Formula; Space group; Case; Theory; Remark; Result
trirutile CoTa₂O₆; -; -; r2SCAN+U; -; net moment 0.00 μB/atom
C1 Mg1 Mn1 Y2; #123; -; r2SCAN meta-GGA; -; energy of formation -0.27 eV/atom
Cs1 Pd1 Rb1 Se2; #44; (010) surface, 7.6 Å slab; TM; -; surface electron affinity 2.48 eV
Al1 Ga4 In1 N6; #65; ε_[001] = +0.8%, uniaxial; evGW0@r2SCAN; -; calculated band gap 1.29 eV
SiGe; I-4m2; -; DFT (PBEsol); -; "density of states within about 0.2 eV of the Fermi level 0.360 states/eV per atom; mean Fermi velocity 13.14 10⁵ m/s"
Mg2 O8 Se3; #15; -; r2SCAN meta-GGA; -; "rms displacement along one axis at 298 K (Mg) 0.093 Å; rms displacement along one axis at 298 K (Se) 0.098 Å; rms displacement along one axis at 298 K (O) 0.106 Å"
TiPtRu2; P21/m; -; BEEF-vdW; doubtful: it includes the strain energy of another functional's geometry; energy of formation -0.42 eV/atom
MgPt6Zn8; R-3; -; r2SCAN meta-GGA; -; "reflectance (450 nm) 59 %; reflectance (550 nm) 57 %; reflectance (633 nm) 66 %; reflectance (650 nm) 69 %"